Computed values

MnPd2F6 [No. 146] by HSE => calculated least direct gap 3.24 eV, density 4.67 g/cm³
TiCuInAl [No. 99], on the lattice of MnCuInAl by LDA => calculated band gap 0.00 eV
Fe2PdNi9 [No. 65] by MACE-MPA-0 (machine-learned potential) => shear modulus (Hill average) 90.38 GPa, Young's modulus (Hill average) 236.0 GPa, Poisson's ratio (Hill average) 0.305, longitudinal speed of sound in a polycrystal 5.994 km/s, transverse speed of sound in a polycrystal 3.172 km/s, elastic Debye temperature 467.7 K
NaMgF3 [Cmcm] by HSE => calculated least direct gap 9.25 eV
rock-salt sodium bromide [No. 225], -1.5% biaxial strain in the (110) plane by LDA => hole mass (harmonic mean over directions) 0.956 m_e, energy relative to the unstrained cell 1.794 meV/atom, mean in-plane stress, positive in tension -0.796 GPa
29 nm of Si with 3×10¹⁹ cm⁻³ P on 2×10¹⁷ cm⁻³ B, after 0.014 s at 1250 °C with 2 times the interstitials by r²SCAN solubility by mass action in a pair-diffusion simulation => active dopant at the surface 2.97 10¹⁹ cm⁻³
silver monobromide (AgBr) [No. 164], no spin by HSE => calculated least direct gap 1.39 eV, density 5.38 g/cm³ [measured: AgBr (cubic, Fm-3m): density = 6.44 g/cm³; AgBr (phase not stated): smallest direct gap = 4.44 eV (4.2 K, exciton peak plus binding energy, optical absorption)]
CuAu-ordered Ga2PAs, +2.25% biaxial strain in the (001) plane by PET-MAD-S 1.6+D3(BJ) (machine-learned potential) => energy relative to the unstrained cell 7.489 meV/atom, mean in-plane stress, positive in tension 2.468 GPa
HfSiC2 [No. 160], +2% uniaxial strain along [0001] by rSCAN => calculated band gap 1.50 eV
NaNCO [No. 160], +1.5% biaxial strain in the (0001) plane by r²SCAN => hole mass (harmonic mean over directions) 2.394 m_e, energy relative to the unstrained cell 0.618 meV/atom, mean in-plane stress, positive in tension 0.654 GPa
zinc-blende ZnS [No. 216] by PBEsol on HSE06 bands + spin-orbit coupling => electron mobility at 300 K (mean over directions) 460.8 cm²/(V s), hole mobility at 300 K (mean over directions) 47.69 cm²/(V s) [measured: electron mobility = 0.014 m²/(V s) (zincblende, 293 K), hole mobility = 10 cm²/(V s) (β, zincblende)]
As3O4F [No. 1] by r²SCAN+rVV10 => density 4.00 g/cm³, energy above competing phases 20 meV/atom, cohesive energy 4.13 eV/atom
UMnSbN [No. 129] by r²SCAN => largest atomic moment 3.95 μB, magnetisation 0.00 T, size of the spin polarisation at Fermi level 0.0 %, lead of parallel spins over the best other order -129 meV per magnetic atom
Nb4SnB2S [No. 187] by r²SCAN => net moment 0.00 μB per atom
dicopper tin trisulfide (Cu2SnS3) [No. 1] by r²SCAN+rVV10 => density 4.79 g/cm³, energy above competing phases 29 meV/atom, cohesive energy 3.91 eV/atom [measured: density = 4.75 g/cm³ (mohite, calculated from cell, X-ray)]
Rb2Ni3Se4 [No. 69] by r²SCAN => density 4.90 g/cm³, energy above competing phases -53 meV/atom, cohesive energy 3.60 eV/atom
KScHf2O6 [No. 38] by GGA-PBE => density 6.370 g/cm³, mean distance to the nearest neighbour 2.095 Å, lattice constant a 8.200 Å, lattice constant b 5.704 Å, lattice constant c 5.986 Å, mean distance from the Hf site to its 6 nearest neighbours 2.088 Å
Ni2Ir7C [No. 164] by r²SCAN => volume 12.7 Å³ per atom
KHg2InO4 [C2/m] by r²SCAN => net moment 0.00 μB per atom
actinium oxybromide (AcOBr) [No. 129] by r²SCAN+D4 => static permittivity 12.6
TiNbC2 [I41/amd] by PET-OMAD-S (machine-learned potential) => lowest optical phonon at the zone centre (negative if imaginary) 219.9 cm⁻¹
LuMnCo [No. 74] by r²SCAN => largest atomic moment 3.23 μB, magnetisation 0.95 T, size of the spin polarisation at Fermi level 54 %, lead of parallel spins over the best other order 38 meV per magnetic atom
Rb3CuO2 [No. 136] by r²SCAN+rVV10 => energy of formation -1.17 eV per atom
SnRu2Se2I4 [C2/m] by r²SCAN => density 6.09 g/cm³, energy above competing phases 253 meV/atom, cohesive energy 3.05 eV/atom